Computed values

Formula	Symmetry	Functional	Unit-cell volume (10 atoms) [Å³]	Volume per atom [Å³]
TaLa₂NaS₄O₂	No. 1	BLYP	230.3	23.03